Calculated properties

monoclinic Zr3Hf2Si4 (P21/c, No. 14) by r²SCAN => N(EF) with SOC 0.48 per eV per atom, cohesive energy with SOC 6.14 eV/atom
tetragonal Zn2NaBO4 (I-42m, No. 121) by r2SCAN with spin–orbit coupling => valence-band spin splitting 0.00 meV, SOC-induced conduction-band spin splitting 0.00 meV